[r2SCAN meta-GGA] rhombohedral CoHf₂NbS₆ (No. 148), wavelength: 633, thickness: 10: reflectance at 633 nm = 34 %, Q_LSP (−ε′/ε″) at 633 nm = 0.00, CIE L* = 63, a* = 0.00, b* value = 5, C* = 5